Computed values

Within the RPA on formation and cohesion (on r²SCAN's orbitals), ZnIn₂GeN₄ (space group I4̄2m, no. 121) (remark: from fcc In) is found to have a formation energy by the RPA of -0.14 eV per atom.

Experiment gives Mg2SiO4 (Pnma) a formation enthalpy of -2174 kJ/mol (298 K). Within the RPA on formation and cohesion (on r²SCAN's orbitals), forsterite (Mg₂SiO₄) (space group Pnma, no. 62) is found to have a formation energy by the RPA of -3.15 eV per atom and a cohesive energy by the RPA of 5.59 eV per atom.

Within the RPA on formation and cohesion (on r²SCAN's orbitals), SrCuN (space group P4₂/mmc, no. 131) is found to have a formation energy by the RPA of -0.48 eV per atom and a cohesive energy by the RPA of 3.67 eV per atom.

spinel CdCr₂S₄ (space group Fd3̄m, no. 227) was studied in the RPA on formation and cohesion (on r²SCAN's orbitals), where its formation energy by the RPA equals -0.92 eV per atom and its cohesive energy by the RPA equals 3.67 eV per atom.